{"compound": "Fm-3m Ni(111) on P-3m1 SrZn2P2(0001)", "method": "r2SCAN+rVV10 with HSE06 band edges", "remark": "this method failed a lab check: a barrier's change between two metals on one substrate", "n-type barrier height [eV]": 0.45, "p-type barrier height [eV]": 0.99}
{"compound": "Si→Bi substitution at the TiSi(101)/Si(001) junction interface", "system": "areal density 1.69 × 10¹⁴ cm⁻²", "method": "HSE06 hybrid DFT", "remark": "a nearly equal site gives another shift; an idealized interface; the same calculation in r2SCAN failed its lab check", "electron SBH [eV]": 0.25, "p-type SBH [eV]": 0.91}
{"compound": "YSe/SiGe(001) Schottky junction", "method": "r2SCAN with HSE06 band edges", "remark": "this method failed its lab check", "n-type barrier height [eV]": 0.58, "p-type barrier height [eV]": 0.45}
{"compound": "CaGe/Ge(110) Schottky junction", "method": "r2SCAN with HSE06 band edges", "n-type barrier height [eV]": 0.642, "p-type barrier height [eV]": 0.0108}
{"compound": "Fm-3m Pt(110) on I41/a CaWO4(112), fit 3", "method": "r2SCAN+rVV10 with HSE06 band edges", "remark": "this method failed a lab check: a barrier's change between two metals on one substrate", "n-type barrier height [eV]": 1.70, "p-type barrier height [eV]": 3.88}
{"compound": "a-SiZrO4/single-layer WSe2", "method": "r2SCAN with hybrid band edges", "remark": "a learned potential made the glass; this method failed its lab check", "electron barrier height [eV]": 1.36, "hole barrier height [eV]": 4.186}
{"compound": "Y5Ge3/Ge(111) Schottky junction", "method": "r2SCAN with HSE06 band edges", "n-type barrier height [eV]": 0.524, "p-type barrier height [eV]": 0.128}
{"compound": "monolayer MoTe2 on Pd(111)", "method": "r2SCAN+rVV10 with HSE06 band edges", "remark": "this method failed a lab check: a barrier's change between two contacts, against spectra", "n-type barrier height [eV]": 0.893, "p-type barrier height [eV]": 0.482}